Calculated properties

| crystal | symmetry | system | theory | remark | electron band mass [mₑ] |
|---|---|---|---|---|---|
| YHCl2 | P63/mmc | - | LDA | - | 0.70 |
| strontium iron hydride Sr2FeH6 | Fm-3m | - | r²SCAN | - | 1.30 |
| lead lutetium gold sulfide PbLuAuS3 | Cmcm | - | r²SCAN | - | 0.43 |
| C10H6F6N2O2 | P-1 | - | r2SCAN+D3(BJ) | doubtful | 2.29 |
| potassium silver gold chloride K2AgAuCl6 | C2/m | - | r2SCAN+rVV10 | - | 0.45 |
| Tb5C2Br9 | P21/c | - | r2SCAN+rVV10 | - | 7.40 |
| CaCdNH | P63mc | - | LDA | - | 0.22 |
| B4 MgSe | - | -2.25% uniaxial strain along [11-20], other dimensions held | TASK | - | 0.26 |
| calcium indium telluride CaIn2Te4 | I422 | -3% biaxial strain in the (001) plane | HSE06 | doubtful | 0.25 |
| RbLi2SbBr6 | R-3 | - | mBEEF | - | 1.18 |
| lanthanum tungsten nitride LaWN3 | C2/m | - | r²SCAN | - | 0.46 |
| CuGaSi2O6 | R3 | - | PBEsol | doubtful: the gap is so narrow that the bands may be inverted | 0.36 |
| C20H13Br2P | P-1 | - | LDA | - | 2.46 |
| barium tantalum niobium oxide Ba3TaNbO8 | R3m | - | PBEsol | - | 0.43 |
| potassium cadmium hydride K3CdH5 | I4/mcm | - | PBEsol+D3 | - | 0.53 |
| SrSnTeO6 | P312 | - | r²SCAN | - | 0.45 |